{"formula": "rhombohedral Al3 Ge1 Pu2", "sg": "R-3m, No. 166", "xc": "r2SCAN", "total magnetic moment per atom [μ_B/atom]": 0.00}
{"formula": "tetragonal Al1 Ir1 Mn1 Pd1", "sg": "I-4m2, No. 119", "xc": "r2SCAN", "absorption cross section per unit volume of a small sphere in water from 400 to 700 nm [μm²/μm³]": 13, "absorption cross section per unit volume of a small sphere in water from 700 to 1350 nm [μm²/μm³]": 3.3}
{"formula": "Sr2GeS3", "sg": "C2/c", "case": "on the lattice of Sr2SnS3", "xc": "WC", "electron effective mass m* [m₀]": 0.59}
{"formula": "tetragonal Fe3 Ti2 Zr1", "sg": "P4/mmm, No. 123", "xc": "r2SCAN", "unscreened Drude plasma frequency ħω_p [eV]": 5.26, "minimum unscreened ħω_p over polarizations [eV]": 4.80, "position of the lowest plasmon resonance [eV]": 15.39, "solar-weighted absorptance of an optically thick sample [%]": 42, "daylight transmittance of a 10 nm film [%]": 24, "bandwidth of hyperbolic dispersion [eV]": 0.00}